First-principles data

[r2SCAN+U] TaMnO4 (No. 12), at 600 K: κ_ph ∥ a = 2.5 W/m·K, lattice thermal conductivity κ_l in the b direction = 5.0 W/m·K, c-axis lattice thermal conductivity = 3.8 W/m·K
[r2SCAN+rVV10] SrBa4Te5 (No. 166), at 300 K: lattice thermal conductivity = 6.1 W/m·K, isotopically pure lattice thermal conductivity = 6.2 W/m·K, phonon thermal conductivity for a grain size of 100 nm = 4.4 W/m·K, lattice component of thermal diffusivity = 6.2 mm²/s, volumetric heat capacity at constant volume = 0.97 MJ/(m³ K), heat-capacity-weighted anharmonic phonon linewidth as a percentage of frequency = 0.88
[DFT (r2SCAN)] CuPt-type GaInP2, at 300 K: κ_ph ∥ a = 46 W/m·K, lattice thermal conductivity κ_l in the b direction = 46 W/m·K, c-axis lattice thermal conductivity = 42 W/m·K
[DFT (r2SCAN)] D022 Ni3V, at 600 K (remark: metallic, and in good metals electrons carry most of the heat; by r2SCAN, their part is 54 W/(m K) at 300 K; the lattice part leaves out scattering by electrons, so may be too high): κ_ph ∥ a = 12 W/m·K, lattice thermal conductivity κ_l in the b direction = 12 W/m·K, c-axis lattice thermal conductivity = 9.8 W/m·K